First-principles data

| formula | space group | functional | remark | mixing enthalpy with respect to P4/mmm LaSnBi2 and P4/mmm CeSnBi2 [meV/atom] |
|---|---|---|---|---|
| La2CeSn3Bi6 | C2/m | rMS-RPBEl | doubtful: it includes the strain energy of another functional's geometry | -0.105 |